Computed values

| formula | space group | system | functional | net magnetic moment μ [μB/atom] |
|---|---|---|---|---|
| orthorhombic Ba2Sc2O5 (barium scandium oxide) | #57 | - | r2SCAN | 0.0 |
| trigonal NaBaVF6 (sodium barium vanadium fluoride) | #149 | (0001) biaxial strain, ε = +0.5% | r2SCAN+SOC | 0.2 |
| Hf3Fe2In | P4/mmm | - | r2SCAN | 0.3 |
| triclinic MoN2F4 | #2 | uniaxially strained by +1.6% along [100], zero transverse strain | HSE06 | 0.3 |